Crystal & Symmetry & Method & Result \\
\hline
BaAl2Si2O8 & P-3, No. 147 & PET-OMAD-S (machine-learned potential) & unit cell volume 190.5 Å³; number of atoms in the cell 13 \\
Rh3Co & Pm-3m & GGA-PBEsol & volume of the conventional unit cell (4 atoms) 51.58 Å³ \\
TiNb2Al3 & P4/mmm, No. 123 & r²SCAN & cell volume 98.88 Å³; number of atoms in the cell 6 \\
RuPtZnAl & F-43m, No. 216 & PET-MAD-S 1.6 (machine-learned potential) & unit cell volume (16 atoms) 217.0 Å³ \\